First-principles data

| crystal | space group | functional | remark | result |
|---|---|---|---|---|
| Cu₄Pd₃ | Immm | EAM (force field) | doubtful: it relaxed to a cell whose proportions differ from the given one's by over 8% | volume of the conventional unit cell (14 atoms) 185.6 Å³ |
| CrMnSe₄ | P2/m | r2SCAN+rVV10 | - | volume of the conventional unit cell (6 atoms) 123.1 Å³ |
| BaSnSr | F-43m | HSE06 hybrid DFT | - | volume of the conventional unit cell 559.4 Å³; number of formula units Z 4; volume per atom 46.61 Å³ |
| Mg3Zn2CdS3Se3 | P31m | SevenNet-l3i5+D3(BJ) (machine-learned potential) | - | volume of the conventional unit cell 281.9 Å³; number of atoms in the cell 12 |